First-principles data

Q: What does r2SCAN+rVV10 give for P63/m Nb3Te4(10-10) on P-4m2 InGaP2(001) [zincblende (100)] (remark: this method failed a lab check: work of separation)?
A: The work of separation per unit area is 1.04 J m-2.

Task: estimate the r²SCAN result for MnCo4Sn6 [Cm].
Answer: average volume per atom 18.2 Å^3/atom

Q: What does r2SCAN+U+rVV10 give for Cr(SO₄)₂Br [C2/m]?
A: The first-neighbor distance r(S–O) is 1.45 Å, the first-neighbor distance r(Cr–O) is 1.94 Å and the first-neighbor distance r(Br–O) is 2.88 Å.

Task: estimate the GGA-PBEsol result for Ce₂CuRuSi₂ [P4̄m2] (-0.75% (001) biaxial strain).
Answer: relative change in the (001) interplanar spacing 0.743 %

Q: What does r²SCAN give for HfTi₃N₄ [Cmmm]?
A: The visible light transmittance of a 10 nm film is 70 %, the spectral width of the indefinite-permittivity range is 0.00 eV and the mean interband ε″ (800–2500 nm) is 8.9.

Q: What does r²SCAN give for BiPaMoO6 [P-31c]?
A: The principal component of the electric field gradient at the bismuth site is -5.08 ×10²¹ V/m², the (Vxx − Vyy)/Vzz at the Bi site is 0.00, the Bi NQCC (absolute value) is 51.8 MHz, the highest-frequency Bi NQR line is 8.63 MHz, the principal component of the electric field gradient at the molybdenum site is 14.4 ×10²¹ V/m² and the (Vxx − Vyy)/Vzz at the Mo site is 0.00.

Task: estimate the r²SCAN result for Ca8AuZn2 [C2/m].
Answer: elastic stiffness constant C46 3.3 GPa

Task: estimate the r²SCAN result for Mn₄InGaC₂ [P6̄m2].
Answer: optical dielectric constant (real part, 633 nm) 6.2 and imaginary dielectric function ε2(633 nm) 25

Q: What does r²SCAN give for a random alloy of Cu₂ZnSi₀.₁₂₅Sn₀.₈₇₅S₄ [Pmn2₁]?
A: The average Si–S nearest-neighbor distance is 2.17 Å and the average Sn–S nearest-neighbor distance is 2.43 Å.

Task: estimate the r2SCAN+rVV10 result for I41/amd Sn(101) on I41md NbP(101).
Answer: work of separation per unit area 1.95 J m-2, smallest cross-interface atomic separation 2.64 Å and ΔΦ (Sn relative to NbP) -0.439 eV

Task: estimate the r2SCAN+rVV10 result for W₂C(010)/cubic BN(110).
Answer: smallest cross-interface atomic separation 1.73 Å and dipole-induced potential shift at the interface -0.681 eV

Q: What does r²SCAN give for EuB₁₂H₁₂ [P31c]?
A: The average partial charge on europium by Bader partitioning is 1.61 e, the average partial charge on boron by Bader partitioning is 0.50 e and the average partial charge on hydrogen by Bader partitioning is -0.63 e.

Q: What does r²SCAN give for Co4ZnSi3 [R3] (-0.8% biaxial strain in the (0001) plane)?
A: The average volume per atom is 10.9 Å^3/atom.

Task: estimate the HSE result for cubic perovskite SrZrO₃.
Answer: theoretical bandgap 4.88 eV

Task: estimate the r²SCAN result for a dilute Pd solute in orthorhombic RuB₂.
Answer: solution energy of Pd on the Ru site 1.55 eV, Ru-site substitutional solution enthalpy of Pd at solute saturation 1.97 eV, Pd_Ru defect relaxation volume ΔV_rel 1.9 Å3 and binding energy E_bind of the Pd–vacancy pair (Pd on the Ru sublattice) 0.74 eV

Q: What does r2SCAN+rVV10 give for the (001) surface of orthorhombic Sb2Se3 [Pnma] (ending in Se over Sb)?
A: The theoretical surface gap is 0.61 eV.

Task: estimate the r²SCAN result for MoSi2-type Ti₂Zn [I4/mmm] (remark: without LO-TO splitting).
Answer: highest optical phonon frequency at Γ 288 cm-1

Q: What does r²SCAN give for CaZrTeO6 [P312]?
A: The theoretical bandgap is 3.44 eV.

Task: estimate the r²SCAN result for Ba₂In₄Ga₃Ge [P4̄m2].
Answer: mean Bader basin volume V_Bader of Ba 28.4 Å3, mean Bader basin volume V_Bader of In 26.9 Å3, mean Bader basin volume V_Bader of Ga 24.7 Å3 and mean Bader basin volume V_Bader of Ge 26.5 Å3

Task: estimate the GGA-PBEsol result for SiCO₂Cl [C2/m].
Answer: Hill shear modulus 1.47 GPa, isotropic Young's modulus in the Voigt–Reuss–Hill (VRH) scheme 3.52 GPa, Poisson's ratio (Hill) 0.194, isotropic aggregate VP 1.502 km s⁻¹ and transverse elastic wave velocity in the polycrystal 0.925 km s⁻¹

Q: What does r²SCAN give for LaIrPtP2 [P4/nmm]?
A: The incompressibility is 168 GPa.

Q: What does r²SCAN give for Ag₂HgGeSe₃Te [Cm]?
A: The average volume per atom is 27.8 Å^3/atom.

Task: estimate the r2SCAN+rVV10 result for BaAu4Bi2 [I4/mmm].
Answer: Fermi-level density of states 0.36 per eV per atom

Q: What does r²SCAN give for Mn2ZrS4 [P4122]?
A: The vibrational free energy at 50 K is 36 meV atom⁻¹, the vibrational free energy at 100 K is 33 meV atom⁻¹, the vibrational free energy at 200 K is 16 meV atom⁻¹, the vibrational free energy at 298 K is -11 meV atom⁻¹, the vibrational free energy at 600 K is -135 meV atom⁻¹ and the vibrational free energy at 1000 K is -360 meV atom⁻¹.

Task: estimate the r²SCAN result for LaFeNiAs₂ [I4̄m2].
Answer: relative change in magnetic moment per unit volumetric strain, (dM/M)/(dV/V) 0.79 and inverse volume compressibility 90.5 GPa

Task: estimate the GW (G0W0 from r2SCAN) result for Zn4BeS5 [I-4m2].
Answer: theoretical bandgap 4.09 eV

Task: estimate the HSE result for Mn on Ti's site in amorphous TiO2 (mean over sites) (remark: this method missed its lab check; a learned potential made the glass; only 2 of 6 sites gave a value).
Answer: vertical level position in the gap measured from EV, charge change 0 to +1 0.31 eV, vertical charge transition level below the CBM, charge 0 to +1 3.96 eV, vertical level position in the gap measured from EV, charge change -1 to -2 4.24 eV and vertical charge transition level below the CBM, charge -1 to -2 0.03 eV

Task: estimate the r²SCAN result for LaBiO2S [P3m1].
Answer: band gap pressure coefficient -7.5 meV/GPa, theoretical volume deformation potential of the band gap aV 0.78 eV, theoretical direct band gap deformation potential ∂Eg,dir/∂ln V -1.58 eV and inverse volume compressibility 104 GPa

Task: estimate the r2SCAN+U result for BaCuO2 [P63/mmc].
Answer: ⟨μ_spin(Cu)⟩ including induced moments 1 μB

Q: What does r²SCAN give for CaY2Pd4Ga2 [C2/m]?
A: The imaginary part of the dielectric constant due to interband transitions at 3 eV is 6.8 and the imaginary part of the dielectric constant due to interband transitions at 5 eV is 7.0.

Task: estimate the HSE06 + spin-orbit coupling result for holes in La₅O₂NS₄ [C2/m].
Answer: (S²σ/τ)_max at T = 300 K 6.0 ×10¹⁰ W/(m K² s), (S²σ/τ)_max at T = 600 K 7.8 ×10¹⁰ W/(m K² s) and (S²σ/τ)_max at T = 900 K 8.4 ×10¹⁰ W/(m K² s)

Task: estimate the r2SCAN+rVV10 result for the TiSi₂(111) (C54 type)–Rh(001) interface (remark: this method failed its lab check).
Answer: interface separation energy 5.06 J m-2, work of adhesion Wad (at most 2γ_metal) 5.06 J m-2 and equilibrium contact angle 50 °